1. Zr4GaN2 [Cmcm, orthorhombic]: r²SCAN shear modulus μ 100 GPa, Young modulus 253 GPa
2. ZnAuF6 [P21/c, monoclinic]: r²SCAN shear modulus μ 20.3 GPa, Young modulus 50.3 GPa, ν 0.24, crystal density 5.82 g/cc, bulk modulus (K) 30.8 GPa, Ranganathan–Ostoja-Starzewski anisotropy index 4.3
3. Fe4Al3Si [P4/mmm, tetragonal]: r²SCAN shear modulus μ 108 GPa, Young modulus 266 GPa
4. AgMgRhF6 [P-31c, trigonal]: r²SCAN shear modulus μ 17.9 GPa, Young modulus 48.5 GPa, ν 0.36, crystal density 4.65 g/cc, bulk modulus (K) 52.4 GPa, Ranganathan–Ostoja-Starzewski anisotropy index 0.77
5. BiMnSn2Se5 [Cmc21]: r2SCAN+rVV10 shear modulus μ 9.7 GPa, Young modulus 25.4 GPa, ν 0.32, crystal density 6.17 g/cc, bulk modulus (K) 22.5 GPa, Ranganathan–Ostoja-Starzewski anisotropy index 1.1
6. Sr2Pt2In [Immm, orthorhombic]: r²SCAN shear modulus μ 29.0 GPa, Young modulus 76.5 GPa, ν 0.32, crystal density 8.96 g/cc, bulk modulus (K) 68.4 GPa, Ranganathan–Ostoja-Starzewski anisotropy index 0.34
7. Rb2GeB4O9 [P21, monoclinic]: r²SCAN shear modulus μ 21.2 GPa, Young modulus 54.0 GPa, ν 0.27, crystal density 3.28 g/cc, bulk modulus (K) 39.1 GPa, Ranganathan–Ostoja-Starzewski anisotropy index 1.6
8. ZnMn2TeO6 [R3, rhombohedral]: r2SCAN+U+rVV10 shear modulus μ 51 GPa, Young modulus 137 GPa
9. Sn2Si2O7 [P-1, triclinic]: r²SCAN shear modulus μ 54 GPa, Young modulus 137 GPa
10. C9H10NO9Tb [P-1, triclinic]: r2SCAN+rVV10 shear modulus μ 12.6 GPa, Young modulus 31.4 GPa, ν 0.24, crystal density 2.45 g/cc, bulk modulus (K) 16.7 GPa, Ranganathan–Ostoja-Starzewski anisotropy index 4.0
11. Sn2P2Se6 [P21/c, monoclinic]: r2SCAN+rVV10 shear modulus μ 15 GPa, Young modulus 37 GPa
12. CaMg2In8 [C2/m, monoclinic]: r²SCAN shear modulus μ 11.7 GPa, Young modulus 32.2 GPa, ν 0.38, crystal density 6.09 g/cc, bulk modulus (K) 43.0 GPa, Ranganathan–Ostoja-Starzewski anisotropy index 1.0